DFT results

At the r2SCAN+rVV10 level, Fr3AuSe2 (R-3c) shows an energy above hull of 0.0 meV/atom, a density of 6.28 g/cm³ and a formation energy with spin-orbit coupling of -1.057 eV/atom.
At the r2SCAN+U level, Br6NpRbSr (P-31c) shows an energy above hull of 36 meV/atom and a density of 3.89 g/cm³.
At the r2SCAN+rVV10 level, Na3As-type sodium antimonide shows an energy above hull of 0.0 meV/atom, a cohesive energy of 2.11 eV/atom, a density of 2.75 g/cm³ and a formation energy with spin-orbit coupling of -0.561 eV/atom. Measurements on it find a density of 2.67 g/cm³ (hexagonal, calculated from crystal structure) and a formation enthalpy of -227 kJ/mol (hexagonal, 298 K).
According to r²SCAN, Ca9Sn5 (R-3) has an energy above hull of 14 meV/atom, a cohesive energy of 3.25 eV/atom, a density of 3.53 g/cm³ and a formation energy with spin-orbit coupling of -0.751 eV/atom.
At the r2SCAN+rVV10 level, C6H4HgN4S2 (C2/c) shows an energy above hull of 305 meV/atom, a cohesive energy of 4.67 eV/atom, a density of 2.93 g/cm³ and a formation energy with spin-orbit coupling of 0.140 eV/atom.
According to r²SCAN, Rb2FeTe3O12 (R-3m) has an energy above hull of 0.0 meV/atom, a cohesive energy of 3.95 eV/atom, a density of 5.21 g/cm³ and a formation energy with spin-orbit coupling of -1.328 eV/atom.
According to r2SCAN+rVV10, CsFeSe3Zr (P2_1/m) has an energy above hull of 15 meV/atom, a cohesive energy of 4.58 eV/atom and a density of 5.22 g/cm³.
At the r²SCAN level, CCoFe2Mg (P4/mmm) shows an energy above hull of 221 meV/atom, a cohesive energy of 4.55 eV/atom and a density of 5.93 g/cm³.
At the r²SCAN level, AuGaS2 (Fdd2) shows an energy above hull of 81 meV/atom, a cohesive energy of 3.51 eV/atom, a density of 6.23 g/cm³ and a formation energy with spin-orbit coupling of -0.458 eV/atom.
According to r2SCAN+rVV10, C3H9N3O2 (P2_12_12_1) has an energy above hull of 83 meV/atom, a cohesive energy of 4.25 eV/atom and a density of 1.48 g/cm³.
According to r2SCAN+rVV10, arsenic(V) sulfide (As2S5) (Fdd2) has an energy above hull of 65 meV/atom, a cohesive energy of 3.13 eV/atom and a density of 2.67 g/cm³.
According to r²SCAN, AgBGe2O6 (C2/c) has an energy above hull of 60 meV/atom, a cohesive energy of 5.09 eV/atom and a density of 4.74 g/cm³.
According to r2SCAN+rVV10, AgCl6LiTe (P-31c) has an energy above hull of 13 meV/atom, a cohesive energy of 2.74 eV/atom, a density of 3.53 g/cm³ and a formation energy with spin-orbit coupling of -1.048 eV/atom.
According to r2SCAN+rVV10, PuRb4Te8Y3 (R-3m) has an energy above hull of 0.0 meV/atom, a cohesive energy of 4.11 eV/atom, a density of 5.22 g/cm³ and a formation energy with spin-orbit coupling of -1.595 eV/atom.
According to r2SCAN+rVV10, Al2P3Rb3 (P2_1/m) has an energy above hull of 0.0 meV/atom, a cohesive energy of 3.30 eV/atom and a density of 3.11 g/cm³.
According to r²SCAN, KNaEuNbO5 (P4/nmm) has an energy above hull of 0.0 meV/atom, a cohesive energy of 5.51 eV/atom and a density of 4.85 g/cm³.
At the r2SCAN+rVV10 level, Lu(OH)2Br (P21/m) shows an energy above hull of 0.0 meV/atom, a cohesive energy of 4.92 eV/atom and a density of 6.61 g/cm³.
At the r2SCAN+rVV10 level, C12H8BrClN2O4 (P-1) shows an energy above hull of 399 meV/atom, a cohesive energy of 5.00 eV/atom and a density of 1.90 g/cm³.
According to r²SCAN, Ba3Mg3Zn2 (Cmcm) has an energy above hull of 110 meV/atom, a cohesive energy of 1.81 eV/atom and a density of 3.87 g/cm³.
At the r2SCAN+rVV10 level, BF15O3Te3 (P6_3/m) shows an energy above hull of 3 meV/atom, a cohesive energy of 3.77 eV/atom, a density of 3.99 g/cm³ and a formation energy with spin-orbit coupling of -2.142 eV/atom.
At the r2SCAN+rVV10 level, Bi3LaTe6 (P2_1/m) shows an energy above hull of 27 meV/atom, a cohesive energy of 3.34 eV/atom, a density of 7.14 g/cm³ and a formation energy with spin-orbit coupling of -0.586 eV/atom.
According to r2SCAN+rVV10, C28H22Cd3O20P4 (P-1) has an energy above hull of 165 meV/atom, a cohesive energy of 5.18 eV/atom and a density of 2.37 g/cm³.
At the r²SCAN level, Ga3La3O12Y2 (Ia-3d) shows an energy above hull of 0.0 meV/atom, a cohesive energy of 6.34 eV/atom and a density of 5.85 g/cm³.
At the r2SCAN+rVV10 level, Cs6F5H (C2/m) shows an energy above hull of 4 meV/atom, a cohesive energy of 3.43 eV/atom and a density of 4.60 g/cm³.